According to r2SCAN meta-GGA, Ba2As2O5 [P21/c] (at 300 K) has a cubic forces at classical thermal displacements percent of harmonic of 17, a four phonon percent of heat carrying phonons scattering of 17 and a tunnelling percent of conductivity of 23.

According to r2SCAN meta-GGA, tetragonal Pt4SeS3 [P-4m2, tetragonal] has a strongest infrared line of 104 cm-1, a strongest infrared line's intensity of 97.1 km/mol, a total infrared intensity of 221 km/mol and a highest polar longitudinal frequency of 460 cm-1.

At the DFT (PBEsol) level, monoclinic Ba2CuP2O8(001) surface [C2/m, monoclinic] (19.8 Å thin film) (remark: not the ground state) shows a surface electron affinity of 4.60 eV.

At the r2SCAN meta-GGA level, tetragonal Mg2ZrIn [P4/mmm, tetragonal] shows a field gradient Vzz (Mg) of 1.53 ×10²¹ V/m², a field gradient's asymmetry (Mg) of 0.52, a quadrupole coupling size (Mg) of 7.35 MHz, a highest NQR line (Mg) of 2.10 MHz, a field gradient Vzz (Zr) of 1.27 ×10²¹ V/m² and a field gradient's asymmetry (Zr) of 0.00.

At the r2SCAN meta-GGA level, Cd2La2CuAgP4 [Cm] shows an energy of formation of -0.84 eV per atom.

At the r2SCAN+U level, rhombohedral NiAu3O6 [R-3m, rhombohedral] shows a density of 7.33 g/cm³ and an energy above competing phases of 47 meV/atom.

According to r2SCAN+U, CrHfNbO6 [P42nm] has an elastic constant (C11) of 284 GPa, an elastic constant (C12) of 197 GPa, an elastic constant (C13) of 155 GPa, an elastic constant (C33) of 462 GPa, an elastic constant (C44) of 109 GPa and an elastic constant (C66) of 218 GPa.

At the r2SCAN meta-GGA level, perovskite CaRhO3 [Pnma, orthorhombic] shows a log moment slope with log volume of 0.06 and a hydrostatic bulk modulus of 183 GPa.

According to r2SCAN+D3(BJ)-ATM, orthorhombic ordered Mg0.5Zn0.5O [Pmc21, orthorhombic] has a static permittivity of 6.9.

At the r2SCAN meta-GGA level, monoclinic Zn2Ge3O8 [C2/m, monoclinic] (evaluated at temperature T = 300 K) shows a cubic forces at classical thermal displacements percent of harmonic of 13, a four phonon percent of heat carrying phonons scattering of 7 and a tunnelling percent of conductivity of 4.

According to r2SCAN meta-GGA, tetragonal MgAg2Ga2 [I4/mmm, tetragonal] has a nearest neighbours (Ga–Ga) of 2.64 Å, a nearest neighbours (Ag–Ag) of 2.72 Å and a nearest neighbours (Mg–Ag) of 2.97 Å.

According to r2SCAN+rVV10, amorphous Ge37As30S33 (remark: a learned potential made the glass) has a density of 4.12 g/cm³.

At the PET-MAD-S 1.6 (machine-learned potential) level, trigonal Ti3TaSn2 [P-3m1, trigonal] shows a lowest optical phonon at the zone centre (negative if imaginary) of 106.0 cm⁻¹.

According to r2SCAN meta-GGA, orthorhombic PdAu3In [Cmcm, orthorhombic] has an electrons per atom (filled shells, Pd 4d) of 9.4, a band centre from the Fermi level (filled shells, Pd 4d) of -2.70 eV, an electrons per atom (filled shells, Au 5d) of 9.7, a band centre from the Fermi level (filled shells, Au 5d) of -4.54 eV, an electrons per atom (filled shells, In 5s) of 1.2 and a band centre from the Fermi level (filled shells, In 5s) of -6.24 eV.

At the r2SCAN+SOC level, holes in the valence band of tetragonal CdZnSn2As4 [I-4, tetragonal] (remark: The undoped crystal's own electrons and holes change the coefficient by 10 μV/K or more up to 10¹⁸ per cm³ at 300 K, up to 10¹⁹ at 600 K and up to 10²⁰ at 900 K, and the second set's often at heavier doping and lower temperature too. Those values, of which some even have their sign reversed, hang on the gap, and on giving electrons and holes the same relaxation time. r2SCAN usually makes a gap too narrow. HSE06 gives these bands a gap of 0.45 eV) shows a Seebeck coefficient at 600 K (doping 1e+18 per cm³) of -44 μV/K, a Seebeck coefficient at 600 K (doping 1e+19 per cm³) of 243 μV/K, a Seebeck coefficient at 600 K (doping 1e+20 per cm³) of 188 μV/K and a Seebeck coefficient at 600 K (doping 1e+21 per cm³) of 77 μV/K.

According to r2SCAN meta-GGA, hexagonal CeMgGa [P-62m, hexagonal] has an interband ε2 (0.5 eV) of 32, an interband ε2 (0.75 eV) of 36, an interband ε2 (1 eV) of 37, an interband ε2 (1.25 eV) of 39, an interband ε2 (1.5 eV) of 37 and an interband ε2 (2 eV) of 26.

At the r2SCAN meta-GGA level, cubic Rb2MgCdF6 [Fm-3m, cubic] shows a distance to the next valence band of 0.00 eV.

According to HSE06 hybrid DFT, Sr2ZrTe4 [Pbam] has a calculated least direct gap of 0.85 eV, a calculated band gap with spin-orbit coupling of 0.65 eV and a calculated least direct gap with spin-orbit coupling of 0.65 eV.

At the r2SCAN+rVV10 with HSE06 band edges level, interstitial Zn in SrZn2Sb2 [P-3m1] (remark: further charges may be stable) shows a unpaired electrons (charge +1) of 1 and a unpaired electrons (charge 0) of 0.00.

According to r2SCAN+rVV10, Ga2AsP(001) [zincblende (100)]/SiO2(001) [I-42d] has a shortest distance across of 1.80 Å.

At the r2SCAN+SOC level, Mg2CrO4 [C2/c] shows an orbital moments (spins along b, Cr) of -0.047 μB.

According to r2SCAN meta-GGA, Ca2Ir2Si [C2/c] has a mean Bader basin volume (Ca) of 13.7 Å³, a mean Bader basin volume (Ir) of 29.3 Å³ and a mean Bader basin volume (Si) of 14.9 Å³.

At the HSE06 hybrid DFT level, C on O's site next to Cl on O's site in β-Ga2O3 [C2/m] (remark: C_O–Cl_O(+5) may not be converged; the host may rearrange around C_O–Cl_O(+5); C_O(+5) may not be converged) shows a binding energy (positive if they attract) (Fermi level at the host's own trapped hole's level) of -1.34 eV.

According to vdW-DF2, ottemannite Sn2S3 [Pnma] has a calculated band gap of 0.68 eV. Experimentally, Sn2S3 (Pnma) has a band gap of 1.1 eV.

At the r2SCAN+rVV10 level, monoclinic Ba2Cu2PaSe5 [C2/m, monoclinic] shows a hole mass (along b) of 19 m_e and a hole mass (at 3° from c) of 20 m_e.

At the r2SCAN+rVV10 level, Ag2(NH3)4SO4 [P-421c] shows a hole mass (in the ab plane) of 8.6 m_e and a hole mass (along c) of 0.47 m_e.

According to r2SCAN meta-GGA, Mg2Ag2Zn5Al [P4/mbm] has a field gradient Vzz (Mg) of -1.98 ×10²¹ V/m², a field gradient's asymmetry (Mg) of 0.18, a quadrupole coupling size (Mg) of 9.52 MHz, a highest NQR line (Mg) of 2.84 MHz, a field gradient Vzz (Ag) of 5.06 ×10²¹ V/m² and a field gradient's asymmetry (Ag) of 0.91.

According to HSE06 hybrid DFT, tetragonal CuInGeS4 [I-4, tetragonal] has a calculated band gap of 2.41 eV.

At the r2SCAN meta-GGA level, FeNi5 [P4/mmm] shows a density of states within about 0.2 eV of the Fermi level of 0.952 states/eV per atom, a spin polarisation near the Fermi level of -72.53 % and a largest spin moment on one atom of 2.980 μB.

According to MACE-MPA-0 (machine-learned potential), hexagonal SrTaB4 [P6/mmm, hexagonal] has a lowest optical phonon at the zone centre (negative if imaginary) of 114.1 cm⁻¹.

At the r2SCAN+rVV10 level, ScTe(10-10)/Fe(111) shows a work of separation of 1.59 J/m², a shortest distance across of 2.56 Å and a contact potential of -0.25 eV.

At the r2SCAN meta-GGA level, tetragonal KYCu2O4 [P4/mmm, tetragonal] shows a mean spins with what they induce (Cu) of 0.57 μB.